We ran r²SCAN+rVV10 on Rb2LiAsS4 [Fddd] and found that its E above hull is 31 meV per atom, its E_coh per atom is 3.33 eV per atom and its ρ_calc is 2.84 g/cm³. We ran r2SCAN on KCoIO6 [P312] and found that its E above hull is 15 meV per atom, its E_coh per atom is 3.57 eV per atom, its ρ_calc is 4.11 g/cm³ and its formation energy with SOC is -0.909 eV per atom.